In4SbSe3 (#139), (001) facet by r²SCAN+rVV10 -> surface energy 0.44 J/m2
Sn3Se4 (#12), (110) facet, thickness t = 11.5 Å by DFT-r2SCAN -> surface energy 0.21 J/m2